1. C16H9MnO6 in P-1: r2SCAN+rVV10 magnetization M 0.0 μ_B/atom
2. PbRh2Cr in I4/mmm, (001) biaxial strain, ε = +1%: DFT-PBEsol magnetization M 0.0 μ_B/atom
3. Ti3GeO in Pm-3m: DFT-HSE06 magnetization M 0.8 μ_B/atom
4. Cu2SiTe2Se in Cc: r2SCAN+rVV10 magnetization M 0.0 μ_B/atom
5. Cu3Pd4Fe in C2/m: DFT-r2SCAN magnetization M 0.5 μ_B/atom
6. AmNaKF6 in P-1: DFT-r2SCAN magnetization M 0.6 μ_B/atom
7. Au3CoTi8 in P4/mmm: DFT-r2SCAN magnetization M 0.0 μ_B/atom
8. Al4Co5Si in P4/mmm: DFT-r2SCAN (remark: the magnetic order is undecided) magnetization M 0.2 μ_B/atom
9. Al2Co in Fm-3m, in the PtAl2 lattice: vdW-DF-C09 magnetization M 0.0 μ_B/atom
10. Li4MnCr3(PO4)4 in Pm: r2SCAN+U magnetization M 0.0 μ_B/atom
11. Zn3IrSr3 in Imm2: DFT-r2SCAN magnetization M 0.0 μ_B/atom
12. AlPt3Pd3MgNaSi3 in Cm: DFT-r2SCAN magnetization M 0.0 μ_B/atom
13. Pt2WV in Cmmm: DFT-r2SCAN magnetization M 0.0 μ_B/atom
14. LiNpSn2Cl8 in P-1: r2SCAN+rVV10 magnetization M 0.3 μ_B/atom
15. Mn2NiIn3 in P4/mmm: LAK magnetization M 1.2 μ_B/atom
16. L12 AlZr3: r2SCAN+rVV10 magnetization M 0.0 μ_B/atom
17. Au4Ir2Zr3 in C2/m: DFT-r2SCAN magnetization M 0.0 μ_B/atom
18. OsBaF6 in R-3: DFT-r2SCAN magnetization M 0.2 μ_B/atom
19. Y2CoIr3Ge4 in P-4m2: DFT-r2SCAN magnetization M 0.0 μ_B/atom
20. FeMnNbSc in F-43m: DFT-PBEsol magnetization M 0.1 μ_B/atom
21. SnCa2S4 in Pnma: DFT-r2SCAN magnetization M 0.0 μ_B/atom
22. TiHf7O16 in P-1: DFT-r2SCAN magnetization M 0.0 μ_B/atom
23. CuSrLiCl3F3 in P1: DFT-r2SCAN (remark: not the ground state) magnetization M 0.2 μ_B/atom
24. Ce2PbSi2S8 in Cc: DFT-r2SCAN magnetization M 0.0 μ_B/atom
25. TbB in R-3m: r2SCAN+rVV10 (remark: 4f moments left out; the magnetic order is undecided) magnetization M 0.0 μ_B/atom
26. CrMgC2O6 in C2/m: HSE06+D3 magnetization M 0.0 μ_B/atom
27. Cs2TlSc(BO3)2 in P21: DFT-r2SCAN magnetization M 0.0 μ_B/atom
28. InTiHfN in P-3m1: DFT-r2SCAN magnetization M 0.0 μ_B/atom
29. Sr6CoC2N7 in P21212: DFT-r2SCAN magnetization M 0.0 μ_B/atom
30. AgTlSe2 in P-31m: DFT-HSE06 magnetization M 0.0 μ_B/atom
31. IrCoTaMg in F-43m: DFT-r2SCAN magnetization M 0.0 μ_B/atom
32. Mn3LiO6 in C2/m: DFT-r2SCAN magnetization M 1.0 μ_B/atom